Computed values

## GdYV₂O₈ (gadolinium yttrium vanadium oxide) (I-4m2, #119), at 300 K
r2SCAN meta-GGA results
50% thermal conductivity accumulation frequency: 68 cm⁻¹
90% thermal conductivity accumulation frequency: 184 cm⁻¹

## CaTi₂SnO₆ (calcium titanium tin oxide) (Amm2, #38), at 600 K
r2SCAN meta-GGA results
50% thermal conductivity accumulation frequency: 74 cm⁻¹
90% thermal conductivity accumulation frequency: 469 cm⁻¹

## trigonal yttrium oxyfluoride, at 600 K
r2SCAN meta-GGA results
50% thermal conductivity accumulation frequency: 88 cm⁻¹
90% thermal conductivity accumulation frequency: 256 cm⁻¹

## rhombohedral molybdenum diboride, at 600 K
r2SCAN meta-GGA results
50% thermal conductivity accumulation frequency: 131 cm⁻¹
90% thermal conductivity accumulation frequency: 230 cm⁻¹

## MnInAlTe4 (I-4), at 600 K
r2SCAN+rVV10 results
50% thermal conductivity accumulation frequency: 27 cm⁻¹
90% thermal conductivity accumulation frequency: 54 cm⁻¹

## BiMnInO₆ (bismuth manganese indium oxide) (P-31c, #163), at 600 K
r2SCAN+U results
50% thermal conductivity accumulation frequency: 64 cm⁻¹
90% thermal conductivity accumulation frequency: 192 cm⁻¹

## Rb₂SiAs₂ (Ibam, #72), at 300 K
r2SCAN+rVV10 results
50% thermal conductivity accumulation frequency: 33 cm⁻¹
90% thermal conductivity accumulation frequency: 165 cm⁻¹

## Al₂SnO₄ (aluminum tin oxide) (Ama2, #40), at 600 K
r2SCAN meta-GGA results
50% thermal conductivity accumulation frequency: 57 cm⁻¹
90% thermal conductivity accumulation frequency: 394 cm⁻¹

## EuBi2O4Cl (P4/mmm), at 600 K
r2SCAN meta-GGA results
50% thermal conductivity accumulation frequency: 64 cm⁻¹
90% thermal conductivity accumulation frequency: 327 cm⁻¹

## Mg₃MnN₄ (magnesium manganese nitride) (Pmn2₁, #31), at 600 K
r2SCAN meta-GGA results
50% thermal conductivity accumulation frequency: 97 cm⁻¹
90% thermal conductivity accumulation frequency: 238 cm⁻¹

## Li₄Ca₃Si₂N₆ (C2/m, #12), at 600 K
r2SCAN meta-GGA results
50% thermal conductivity accumulation frequency: 120 cm⁻¹
90% thermal conductivity accumulation frequency: 535 cm⁻¹

## SrGa₂Si₂O₈ (C2/c, #15), at 300 K
r2SCAN meta-GGA results
50% thermal conductivity accumulation frequency: 52 cm⁻¹
90% thermal conductivity accumulation frequency: 200 cm⁻¹

## BeSnAsP (I2₁2₁2₁, #24), at 600 K
r2SCAN meta-GGA results
50% thermal conductivity accumulation frequency: 52 cm⁻¹
90% thermal conductivity accumulation frequency: 93 cm⁻¹

## SrAgO₂ (strontium silver oxide) (C2/m, #12), at 600 K
r2SCAN meta-GGA results
50% thermal conductivity accumulation frequency: 57 cm⁻¹
90% thermal conductivity accumulation frequency: 184 cm⁻¹

## cristobalite-type BAsO4 (I-4), at 600 K
r2SCAN meta-GGA results
50% thermal conductivity accumulation frequency: 94 cm⁻¹
90% thermal conductivity accumulation frequency: 198 cm⁻¹

## BaGdCuSe₃ (barium gadolinium copper selenide) (Cmcm, #63), at 300 K
r2SCAN+rVV10 results
50% thermal conductivity accumulation frequency: 40 cm⁻¹
90% thermal conductivity accumulation frequency: 107 cm⁻¹

## TiGeO₄ (Cmmm, #65), at 600 K
r2SCAN meta-GGA results
50% thermal conductivity accumulation frequency: 142 cm⁻¹
90% thermal conductivity accumulation frequency: 375 cm⁻¹

## MgTiIrGa intermetallic (F-43m, #216), at 300 K
r2SCAN meta-GGA results
50% thermal conductivity accumulation frequency: 74 cm⁻¹
90% thermal conductivity accumulation frequency: 139 cm⁻¹

## Bi2O3 (P-421c), at 300 K
r2SCAN meta-GGA results
50% thermal conductivity accumulation frequency: 30 cm⁻¹
90% thermal conductivity accumulation frequency: 332 cm⁻¹

## CrO(SeO₄) (P-1, #2), at 300 K
r2SCAN meta-GGA results
50% thermal conductivity accumulation frequency: 70 cm⁻¹
90% thermal conductivity accumulation frequency: 305 cm⁻¹

## Sm₃SbO₃ (C2/m, #12), at 300 K
r2SCAN meta-GGA results
50% thermal conductivity accumulation frequency: 47 cm⁻¹
90% thermal conductivity accumulation frequency: 126 cm⁻¹

## CaZrS3 (Pnma), at 600 K
r2SCAN meta-GGA results
50% thermal conductivity accumulation frequency: 61 cm⁻¹
90% thermal conductivity accumulation frequency: 189 cm⁻¹

## ordered Hg₀.₅Cd₀.₅Te (P-4m2, #115), at 300 K
r2SCAN+rVV10 results
50% thermal conductivity accumulation frequency: 25 cm⁻¹
90% thermal conductivity accumulation frequency: 79 cm⁻¹

## Cu₂ZnO₄ (copper zinc oxide) (I4₁/a, #88), at 300 K
r2SCAN meta-GGA results
50% thermal conductivity accumulation frequency: 63 cm⁻¹
90% thermal conductivity accumulation frequency: 186 cm⁻¹